DFT results

Calculations on a (0001)-oriented ordered Ta0.5Nb0.5C surface (space group #166) (outermost layer a half-occupied layer of Nb, subsurface C) with r2SCAN meta-GGA yield a tensile surface stress τ averaged over in-plane directions of 0.4 N/m.